Computed values

Formula, Method, Remark, Result
YAg(110) (Pm-3m) deposited on MnIr(110) (P4/mmm), r2SCAN+rVV10, -, work of separation (WoS) 3.39 J/m²; shortest distance across the interface 2.57 angstrom; contact potential across the interface -1.48 eV
Ti(0001) (P63/mmc) deposited on Pt2Si(101) (I4/mmm), r2SCAN+rVV10, -, work of separation (WoS) 4.31 J/m²; shortest distance across the interface 2.45 angstrom; contact potential across the interface -0.39 eV
MgAl2Se4(0001) (R-3m) deposited on SrTiO3(100) (Pm-3m), r2SCAN+rVV10, -, work of separation (WoS) 0.317 J/m²; shortest distance across the interface 3.14 angstrom; interface dipole potential -0.224 eV
TiSi2(010) (Cmcm) deposited on YSe(100) (Fm-3m), r2SCAN+rVV10, -, work of separation (WoS) 2.05 J/m²; shortest distance across the interface 2.78 angstrom; contact potential across the interface 2.61 eV
"Pnnm NiSb2(010) on Fm-3m Cu(100), fit 2", r2SCAN+rVV10, -, work of separation (WoS) 1.95 J/m²; shortest distance across the interface 2.52 angstrom; contact potential across the interface 0.272 eV
BaB2Se6(001) (Cmce) deposited on Cs2TeCl6(100) (Fm-3m), r2SCAN+rVV10, -, work of separation (WoS) 0.15 J/m²; shortest distance across the interface 3.17 angstrom; interface dipole potential 0.70 eV
I-42d MgGeP2(001) on I-42d CdSnP2(100), r2SCAN+rVV10, -, interfacial separation energy per unit area 2.51 J/m²; minimum film–substrate interatomic distance 2.28 angstrom
Ti2AlC(0001) (P63/mmc) deposited on Li3As(0001) (P63/mmc), r2SCAN+rVV10, this method failed a lab check: work of separation, work of separation (WoS) 1.32 J/m²